HSE06 + spin-orbit coupling run on Li2BaMg2Si2 in R-3m, holes finished: S (300 K, doping 1e+18 cm⁻³) = -36 μV/K, S (300 K, doping 1e+19 cm⁻³) = 19 μV/K, S (300 K, doping 1e+20 cm⁻³) = 104 μV/K, S (300 K, doping 1e+21 cm⁻³) = 21 μV/K
r2SCAN+rVV10 run on glassy Ta0.6Nb0.23La0.17O2.33 (remark: a learned potential made the glass; this method failed its lab check; its conductivities tend to be low) finished: 100 K thermal conductivity by the Allen-Feldman (AF) method = 0.350 W/(m K), 150 K thermal conductivity by the Allen-Feldman (AF) method = 0.466 W/(m K), 200 K thermal conductivity by the Allen-Feldman (AF) method = 0.548 W/(m K), 250 K thermal conductivity by the Allen-Feldman (AF) method = 0.608 W/(m K), 400 K thermal conductivity by the Allen-Feldman (AF) method = 0.711 W/(m K), 500 K thermal conductivity by the Allen-Feldman (AF) method = 0.746 W/(m K)